{"formula": "melt-quenched amorphous ZnO-SnO2 (molar ratio 80:20)", "xc": "r²SCAN+rVV10", "remark": "a learned potential made the glass", "harmonic lattice specific heat CV at 100 K [J g⁻¹ K⁻¹]": 0.215, "harmonic lattice specific heat CV at 150 K [J g⁻¹ K⁻¹]": 0.305, "harmonic lattice specific heat CV at 200 K [J g⁻¹ K⁻¹]": 0.373, "harmonic lattice specific heat CV at 250 K [J g⁻¹ K⁻¹]": 0.423, "harmonic lattice specific heat CV at room temperature [J g⁻¹ K⁻¹]": 0.458, "harmonic lattice specific heat CV at 400 K [J g⁻¹ K⁻¹]": 0.501}
{"formula": "melt-quenched amorphous SiO2–BaO–Al2O3 (71.1 mol% SiO2, 25.8 mol% BaO, 3.1 mol% Al2O3)", "xc": "r²SCAN+rVV10", "remark": "a learned potential made the glass", "harmonic lattice specific heat CV at 500 K [J g⁻¹ K⁻¹]": 0.667, "harmonic lattice specific heat CV at 600 K [J g⁻¹ K⁻¹]": 0.704}
{"formula": "melt-quenched amorphous B28C72 (at.%, 2.901 g/cm3)", "xc": "r²SCAN+rVV10", "remark": "a learned potential made the glass", "harmonic lattice specific heat CV at 500 K [J g⁻¹ K⁻¹]": 1.37, "harmonic lattice specific heat CV at 600 K [J g⁻¹ K⁻¹]": 1.54}
{"formula": "amorphous In92Zn8 oxide", "xc": "r²SCAN+rVV10", "remark": "a learned potential made the glass", "harmonic lattice specific heat CV at 500 K [J g⁻¹ K⁻¹]": 0.419, "harmonic lattice specific heat CV at 600 K [J g⁻¹ K⁻¹]": 0.430}
{"formula": "melt-quenched amorphous Si0.56Al0.23B0.21O0.89N0.59", "xc": "r²SCAN+rVV10", "remark": "a learned potential made the glass", "harmonic lattice specific heat CV at 100 K [J g⁻¹ K⁻¹]": 0.215, "harmonic lattice specific heat CV at 150 K [J g⁻¹ K⁻¹]": 0.376, "harmonic lattice specific heat CV at 200 K [J g⁻¹ K⁻¹]": 0.521, "harmonic lattice specific heat CV at 250 K [J g⁻¹ K⁻¹]": 0.646, "harmonic lattice specific heat CV at room temperature [J g⁻¹ K⁻¹]": 0.751, "harmonic lattice specific heat CV at 400 K [J g⁻¹ K⁻¹]": 0.911}
{"formula": "amorphous Hf37Al33Sc30 oxide", "xc": "r²SCAN+rVV10", "remark": "a learned potential made the glass", "harmonic lattice specific heat CV at 100 K [J g⁻¹ K⁻¹]": 0.152, "harmonic lattice specific heat CV at 150 K [J g⁻¹ K⁻¹]": 0.243, "harmonic lattice specific heat CV at 200 K [J g⁻¹ K⁻¹]": 0.318, "harmonic lattice specific heat CV at 250 K [J g⁻¹ K⁻¹]": 0.376, "harmonic lattice specific heat CV at room temperature [J g⁻¹ K⁻¹]": 0.419, "harmonic lattice specific heat CV at 400 K [J g⁻¹ K⁻¹]": 0.476}
{"formula": "a-Co47Fe34B19 (at.%)", "xc": "r²SCAN", "remark": "a learned potential made the glass", "harmonic lattice specific heat CV at 500 K [J g⁻¹ K⁻¹]": 0.484, "harmonic lattice specific heat CV at 600 K [J g⁻¹ K⁻¹]": 0.492}